- AlAsS2 (space group P2/c, no. 13): DFT (r2SCAN) unit cell volume 155.4 Å³, number of formula units Z 2